Computed values

When Y2RuRhGe2 (Pmc21) is calculated with DFT (r2SCAN), the mean Bader basin volume (Y) is 15.1 Å³, the mean Bader basin volume (Ru) is 21.6 Å³, the mean Bader basin volume (Rh) is 21.8 Å³ and the mean Bader basin volume (Ge) is 19.3 Å³.
We ran DFT (PBEsol) on Al2 As1 Bi5 In4 (P3m1, No. 156) and found that its bulk modulus is 40 GPa.
We ran r²SCAN + SOC on hole transport in germanium (remark: The undoped crystal's own electrons and holes change the coefficient by 10 μV/K or more up to 10¹⁹ per cm³ at 600 K and up to 10¹⁹ at 900 K, and the second set's often at heavier doping and lower temperature too. Those values, of which some even have their sign reversed, hang on the gap, and on giving electrons and holes the same relaxation time. r2SCAN usually makes a gap too narrow. HSE06 gives these bands a gap of 0.69 eV) and found that its Seebeck coefficient at 900 K (doping 1e+18 per cm³) is -131 μV/K, its Seebeck coefficient at 900 K (doping 1e+19 per cm³) is 102 μV/K, its Seebeck coefficient at 900 K (doping 1e+20 per cm³) is 201 μV/K and its Seebeck coefficient at 900 K (doping 1e+21 per cm³) is 78 μV/K.
We ran DFT (LDA) on Al1 Na1 Si1 (P4/nmm, No. 129) and found that its density of states within about 0.2 eV of the Fermi level is 0.163 states/eV per atom.